{"compound": "half-Heusler ScPtSb", "space_group": "No. 216", "method": "r2SCAN", "C11 [GPa]": 191, "C12 [GPa]": 91.1, "C44 [GPa]": 68.5}
{"compound": "CsErP4O12", "space_group": "No. 14", "method": "r2SCAN", "C11 [GPa]": 104, "C12 [GPa]": 41.4, "C13 [GPa]": 36.4, "C22 [GPa]": 127, "C23 [GPa]": 54.5, "C33 [GPa]": 137}
{"compound": "ordered Hf0.5Ti0.5SiAs", "space_group": "No. 99", "method": "r2SCAN", "C11 [GPa]": 261, "C12 [GPa]": 71.8, "C13 [GPa]": 64.9, "C33 [GPa]": 263, "C44 [GPa]": 74.5, "C66 [GPa]": 135}
{"compound": "La2NiPdGe4", "space_group": "Amm2", "method": "r2SCAN", "C11 [GPa]": 151, "C12 [GPa]": 62.9, "C13 [GPa]": 84.9, "C22 [GPa]": 141, "C23 [GPa]": 70.6, "C33 [GPa]": 163}
{"compound": "Ba3Al2P4", "space_group": "No. 15", "method": "r²SCAN+rVV10", "C44 [GPa]": 23.0, "C55 [GPa]": 18.8, "C66 [GPa]": 29.3, "C15 [GPa]": -13.8, "C25 [GPa]": -0.7, "C35 [GPa]": 11.8}
{"compound": "Zr3Au2Al", "space_group": "No. 123", "method": "r2SCAN", "C11 [GPa]": 146, "C12 [GPa]": 111, "C13 [GPa]": 110, "C33 [GPa]": 198, "C44 [GPa]": 81.5, "C66 [GPa]": 42.0}
{"compound": "BaCu3Si", "space_group": "No. 129", "method": "r2SCAN", "C11 [GPa]": 90.2, "C12 [GPa]": 64.3, "C13 [GPa]": 54.7, "C33 [GPa]": 79.2, "C44 [GPa]": 41.0, "C66 [GPa]": 46.6}
{"compound": "CuGaRhS4", "space_group": "No. 91", "method": "r2SCAN", "C11 [GPa]": 148, "C12 [GPa]": 83.1, "C13 [GPa]": 79.9, "C33 [GPa]": 148, "C44 [GPa]": 36.9, "C66 [GPa]": 31.7}
{"compound": "FeGa2VO6", "space_group": "C2/c", "method": "r²SCAN+U", "C44 [GPa]": 81.9, "C55 [GPa]": 66.9, "C66 [GPa]": 51.8, "C15 [GPa]": 7.0, "C25 [GPa]": 17.6, "C35 [GPa]": -13.0}
{"compound": "YMn4Al8", "space_group": "I4/mmm", "method": "r2SCAN", "C11 [GPa]": 238, "C12 [GPa]": 29.3, "C13 [GPa]": 32.6, "C33 [GPa]": 201, "C44 [GPa]": 76.1, "C66 [GPa]": 72.8}
{"compound": "YPTeSe3", "space_group": "No. 2", "method": "r²SCAN+rVV10", "C11 [GPa]": 70.5, "C12 [GPa]": 20.0, "C13 [GPa]": 17.1, "C22 [GPa]": 59.2, "C23 [GPa]": 11.0, "C33 [GPa]": 29.6}
{"compound": "Ti11O18", "space_group": "No. 1", "method": "r²SCAN+U", "C11 [GPa]": 259, "C12 [GPa]": 119, "C13 [GPa]": 126, "C22 [GPa]": 261, "C23 [GPa]": 129, "C33 [GPa]": 280}
{"compound": "K4Ta2S11", "space_group": "No. 2", "method": "r²SCAN+rVV10", "C11 [GPa]": 28.7, "C12 [GPa]": 9.2, "C13 [GPa]": 11.7, "C22 [GPa]": 43.2, "C23 [GPa]": 9.1, "C33 [GPa]": 26.7}
{"compound": "Y3Mg2Pd2CuAl", "space_group": "No. 38", "method": "r2SCAN", "C44 [GPa]": 33.0, "C55 [GPa]": 46.6, "C66 [GPa]": 35.7}
{"compound": "K2TiSi3O9·H2O", "space_group": "P212121", "method": "r2SCAN", "C11 [GPa]": 118, "C12 [GPa]": 20.3, "C13 [GPa]": 30.1, "C22 [GPa]": 102, "C23 [GPa]": 24.7, "C33 [GPa]": 154}
{"compound": "Sr2GaSnBi", "space_group": "No. 59", "method": "r²SCAN+rVV10", "C11 [GPa]": 71.7, "C12 [GPa]": 24.7, "C13 [GPa]": 20.8, "C22 [GPa]": 52.7, "C23 [GPa]": 23.0, "C33 [GPa]": 60.9}
{"compound": "TiNiRuIr", "space_group": "No. 47", "method": "r2SCAN", "C44 [GPa]": 175, "C55 [GPa]": 182, "C66 [GPa]": 180}
{"compound": "ZnSiAsP", "space_group": "No. 9", "method": "r2SCAN", "C44 [GPa]": 70.4, "C55 [GPa]": 70.5, "C66 [GPa]": 39.6, "C15 [GPa]": -0.8, "C25 [GPa]": 1.2, "C35 [GPa]": -1.1}
{"compound": "Ca4CuP3", "space_group": "No. 194", "method": "r2SCAN", "C11 [GPa]": 96.9, "C12 [GPa]": 41.9, "C13 [GPa]": 33.5, "C33 [GPa]": 66.6, "C44 [GPa]": 37.1}
{"compound": "C7H13ClOPdS", "space_group": "No. 2", "method": "r²SCAN+rVV10", "C45 [GPa]": 0.6, "C46 [GPa]": 3.2, "C56 [GPa]": 0.8}
{"compound": "SrCaLa2Rh", "space_group": "P4/mmm", "method": "r2SCAN", "C11 [GPa]": 68.7, "C12 [GPa]": 25.2, "C13 [GPa]": 18.6, "C33 [GPa]": 50.1, "C44 [GPa]": 13.7, "C66 [GPa]": 17.6}
{"compound": "InP3O9", "space_group": "No. 9", "method": "r2SCAN", "C11 [GPa]": 114, "C12 [GPa]": 37.0, "C13 [GPa]": 19.8, "C22 [GPa]": 107, "C23 [GPa]": 32.5, "C33 [GPa]": 71.0}
{"compound": "Ca2ZnO3", "space_group": "Immm", "method": "r2SCAN", "C11 [GPa]": 257, "C12 [GPa]": 78.7, "C13 [GPa]": 79.1, "C22 [GPa]": 221, "C23 [GPa]": 76.4, "C33 [GPa]": 245}
{"compound": "CuPd3Te6", "space_group": "No. 146", "method": "r2SCAN", "C11 [GPa]": 115, "C12 [GPa]": 64.3, "C13 [GPa]": 69.1, "C33 [GPa]": 74.8, "C44 [GPa]": 16.6, "C14 [GPa]": 3.8}